Calculations on Ca10Pt7Si3 in P63/mcm with DFT-r2SCAN yield a unit cell volume of 919.2 Å³ and a number of formula units Z of 2.
Calculations on AuCu3-type YIn3 in Pm-3m with DFT-r2SCAN yield a unit cell volume (4 atoms) of 98.55 Å³.
With PET-OMAD-S (machine-learned potential), we obtain for Hg2O in Pn-3m a unit cell volume (Z = 2) of 131.9 Å³.
With DFT-PBEsol, we obtain for the cesium indium bromide CsInBr3 in P-1 a unit cell volume (10 atoms) of 416.9 Å³.
Calculations on wurtzite CdS with PBEsol+D3 yield a unit cell volume (Z = 2) of 97.54 Å³ and a volume per atom of 24.39 Å³.
Calculations on intermetallic Y3NbRu4 in P4/mmm with HSEsol yield a unit cell volume of 142.8 Å³ and a number of formula units Z of 1.
With DFT-PBEsol, we obtain for KRbI2O6 in Pm a unit cell volume of 175.4 Å³ and a number of formula units Z of 1.
Calculations on Sb2Se3 in Pnma with PBE+D3(BJ) yield a unit cell volume (20 atoms) of 527.3 Å³.
With r²SCAN+rVV10, we obtain for the rubidium tin chloride RbSnCl3 in Cmcm a unit cell volume (20 atoms) of 600.2 Å³.
Calculations on In3Te2S2 in C2/m with HISS yield a unit cell volume of 367.5 Å³ and a number of atoms in the cell of 14.
With DFT-r2SCAN, we obtain for Li2SiSe3 in Cc a unit cell volume of 550.2 Å³ and a number of atoms in the cell of 24.
Calculations on CsKCuBrCl6 in I-4m2 with DFT-r2SCAN yield a unit cell volume of 594.0 Å³, a number of atoms in the cell of 20 and a volume per atom of 29.70 Å³.
With DFT-PBEsol, we obtain for Cd4S3Se in P3m1 a unit cell volume of 408.4 Å³ and a number of formula units Z of 2.
With WC, we obtain for InAl2Ga3PAs5 in Cm a unit cell volume (24 atoms) of 567.6 Å³ and a volume per atom of 23.65 Å³.
With r²SCAN+rVV10, we obtain for the iron oxide FeO in Pnma a unit cell volume (8 atoms) of 75.12 Å³.
Calculations on CsPbIF2 in P4/mmm with SevenNet-l3i5 (machine-learned potential) yield a unit cell volume of 165.2 Å³ and a number of atoms in the cell of 5.
With PET-MAD-S 1.6 (machine-learned potential), we obtain for the cesium sodium phosphide CsNa2P in R3m a unit cell volume (hexagonal axes, Z = 3) of 416.7 Å³ and a volume per atom of 34.73 Å³.
Calculations on Zn6S5Se in P31m with PET-OMat-S (machine-learned potential) yield a unit cell volume (Z = 1) of 249.1 Å³.
With SevenNet-0 (machine-learned potential), we obtain for BaCoGa6 in P4/mmm a unit cell volume (8 atoms) of 157.4 Å³ and a volume per atom of 19.68 Å³.
With DFT-PBEsol, we obtain for intermetallic MnFeNi2 in Cmmm a unit cell volume of 86.52 Å³ and a number of atoms in the cell of 8.
With WC, we obtain for InSH in P-6m2 a unit cell volume of 42.83 Å³ and a number of atoms in the cell of 3.
Calculations on ordered Sn0.125Ge0.75Si0.125 in P3m1 with DFT-r2SCAN yield a unit cell volume (8 atoms) of 191.1 Å³.
With DFT-r2SCAN, we obtain for the cobalt germanide CoGe2 in Cmce a unit cell volume (Z = 8) of 338.9 Å³.
With DFT-HSE06, we obtain for AgFe2IO6 in R3 a unit cell volume (hexagonal axes, 30 atoms) of 374.2 Å³.